Q: What does r2SCAN meta-GGA give for Hf1 Mn1 N3 Sr1 [P21/m, No. 11]?
A: The formation energy relative to the convex hull is 100 meV atom⁻¹, the atomization energy per atom is 5.47 eV atom⁻¹, the ρ is 6.59 g/cc and the heat of formation with spin-orbit effects included is -1.177 eV atom⁻¹.

Task: estimate the r²SCAN+rVV10 result for Br7 Tl3 Zr1 [Cm, No. 8].
Answer: formation energy relative to the convex hull 65 meV atom⁻¹, atomization energy per atom 3.35 eV atom⁻¹, ρ 5.37 g/cc and heat of formation with spin-orbit effects included -1.176 eV atom⁻¹

Q: What does r²SCAN+U give for Cu1 F6 K1 Ni1 [Imma, No. 74]?
A: The formation energy relative to the convex hull is 20 meV atom⁻¹ and the ρ is 3.59 g/cc.

Task: estimate the r²SCAN+rVV10 result for Br6 Er1 Ge1 Rb1 [P312, No. 149] (remark: 4f levels left out).
Answer: formation energy relative to the convex hull 27 meV atom⁻¹ and ρ 4.12 g/cc

Q: What does r²SCAN+rVV10 give for Cs2 Pa2 S7 Sr1 [I4/mmm, No. 139]?
A: The formation energy relative to the convex hull is 84 meV atom⁻¹, the atomization energy per atom is 5.10 eV atom⁻¹, the ρ is 4.59 g/cc and the heat of formation with spin-orbit effects included is -1.880 eV atom⁻¹.

Task: estimate the r²SCAN+rVV10 result for Tl3USn2S6 [C2/m].
Answer: formation energy relative to the convex hull 5 meV atom⁻¹, atomization energy per atom 4.04 eV atom⁻¹, ρ 6.68 g/cc and heat of formation with spin-orbit effects included -0.797 eV atom⁻¹

Task: estimate the r²SCAN+rVV10 result for Bi3 Ca6 P1 [P21/c, No. 14].
Answer: formation energy relative to the convex hull 63 meV atom⁻¹, atomization energy per atom 3.52 eV atom⁻¹, ρ 4.41 g/cc and heat of formation with spin-orbit effects included -1.062 eV atom⁻¹

Task: estimate the r2SCAN meta-GGA result for Al1 Ga1 P2 [R3m, No. 160].
Answer: formation energy relative to the convex hull 3 meV atom⁻¹, atomization energy per atom 3.93 eV atom⁻¹ and ρ 3.23 g/cc

Task: estimate the r2SCAN meta-GGA result for Ni1 Si64 [R-3m, No. 166].
Answer: formation energy relative to the convex hull 28 meV atom⁻¹, atomization energy per atom 4.66 eV atom⁻¹ and ρ 2.38 g/cc

Task: estimate the r2SCAN meta-GGA result for sodium beryllium phosphate [I-4, No. 82].
Answer: formation energy relative to the convex hull 43 meV atom⁻¹, atomization energy per atom 5.43 eV atom⁻¹ and ρ 2.64 g/cc
Measurements on NaBePO4 (beryllonite, P21/c) find a density of 2.81 g/cm³ (298 K).

Task: estimate the r2SCAN meta-GGA result for Al1 Ir1 Ni1 Ti1 [F-43m, No. 216].
Answer: formation energy relative to the convex hull 0.0 meV atom⁻¹, atomization energy per atom 5.89 eV atom⁻¹, ρ 10.01 g/cc and heat of formation with spin-orbit effects included -0.868 eV atom⁻¹

Task: estimate the r²SCAN+rVV10 result for Hf1 K2 S4 Sn1 [P2/m, No. 10].
Answer: formation energy relative to the convex hull 23 meV atom⁻¹, atomization energy per atom 4.45 eV atom⁻¹, ρ 4.25 g/cc and heat of formation with spin-orbit effects included -1.404 eV atom⁻¹

Task: estimate the r²SCAN+rVV10 result for Cs3 Sm2 Tb1 Te6 [C2/m, No. 12] (remark: 4f levels left out).
Answer: formation energy relative to the convex hull 1 meV atom⁻¹, ρ 5.66 g/cc and heat of formation with spin-orbit effects included -1.664 eV atom⁻¹

Q: What does r2SCAN meta-GGA give for Cu1 In1 P2 Sr1 [C2/m, No. 12]?
A: The formation energy relative to the convex hull is 92 meV atom⁻¹, the atomization energy per atom is 3.61 eV atom⁻¹ and the ρ is 4.50 g/cc.

Q: What does r²SCAN+rVV10 give for BaLaMnTe4 [P21/m]?
A: The formation energy relative to the convex hull is 39 meV atom⁻¹, the atomization energy per atom is 4.29 eV atom⁻¹ and the ρ is 5.88 g/cc.

Task: estimate the r²SCAN+rVV10 result for VN3S2Cl2 [P-1].
Answer: formation energy relative to the convex hull 325 meV atom⁻¹, atomization energy per atom 3.91 eV atom⁻¹ and ρ 2.52 g/cc

Q: What does r2SCAN meta-GGA give for Ce2 N1 O1 Sb1 [I-4m2, No. 119]?
A: The formation energy relative to the convex hull is 6 meV atom⁻¹, the atomization energy per atom is 5.85 eV atom⁻¹, the ρ is 7.14 g/cc and the heat of formation with spin-orbit effects included is -2.237 eV atom⁻¹.

Task: estimate the r²SCAN+U+rVV10 result for Cl12 Mg1 Mn5 [C2/m, No. 12].
Answer: formation energy relative to the convex hull 1 meV atom⁻¹ and ρ 2.94 g/cc

Task: estimate the r²SCAN+U result for monoclinic CeTaO4 [P21/c].
Answer: formation energy relative to the convex hull 0.0 meV atom⁻¹ and ρ 7.91 g/cc

Task: estimate the r²SCAN+U result for Cu1 K6 O8 Si2 [P-1, No. 2].
Answer: formation energy relative to the convex hull 0.0 meV atom⁻¹ and ρ 2.78 g/cc

Task: estimate the r²SCAN+rVV10 result for Cs1 I6 Ta1 [C2/c, No. 15].
Answer: formation energy relative to the convex hull 0.0 meV atom⁻¹, atomization energy per atom 3.11 eV atom⁻¹, ρ 5.52 g/cc and heat of formation with spin-orbit effects included -0.867 eV atom⁻¹

Task: estimate the r2SCAN meta-GGA result for KBiMo2O8 [P-3m1].
Answer: formation energy relative to the convex hull 50 meV atom⁻¹, atomization energy per atom 5.11 eV atom⁻¹, ρ 4.05 g/cc and heat of formation with spin-orbit effects included -1.964 eV atom⁻¹

Task: estimate the r²SCAN+rVV10 result for C6H7ClINO4 [P-1, No. 2].
Answer: formation energy relative to the convex hull 599 meV atom⁻¹, atomization energy per atom 4.19 eV atom⁻¹, ρ 2.36 g/cc and heat of formation with spin-orbit effects included -0.113 eV atom⁻¹

Task: estimate the r²SCAN+rVV10 result for Cs1 F4 Rb1 Sn1 [I4mm, No. 107].
Answer: formation energy relative to the convex hull 69 meV atom⁻¹, atomization energy per atom 3.97 eV atom⁻¹, ρ 4.30 g/cc and heat of formation with spin-orbit effects included -2.734 eV atom⁻¹